DFT results

compound, symmetry, case, functional, result
Ag2Au6Si, P-62m, -, DFT-r2SCAN, bare Drude plasma energy 5.25 eV; smallest eigenvalue of the unscreened plasma frequency tensor 4.78 eV; negative of the ratio of the real to the imaginary part of the permittivity at 633 nm 1.2; total solar absorptance of an opaque surface 27 %; visible transmittance T_vis at a film thickness of 10 nm 30 %; spectral width of the hyperbolic regime 0.00 eV
Cs2TlVSe4, I-42m, -2.25% uniaxial strain along [110], DFT (LDA), volume 31.9 Å³ per atom